Q: What does DFT-HSE06 give for a Nb substitutional on Hf in monoclinic Hf3Ba2O8 (space group C2/m, #12) (4h site at (0, 0.26, 0.5))?
A: The transition level above valence band (+1/0) is 3.72 eV, the transition level below conduction band (+1/0) is 1.98 eV, the transition level above valence band (0/-1) is 4.64 eV, the transition level below conduction band (0/-1) is 1.06 eV, the transition level above valence band (-1/-2) is 5.42 eV and the transition level below conduction band (-1/-2) is 0.28 eV.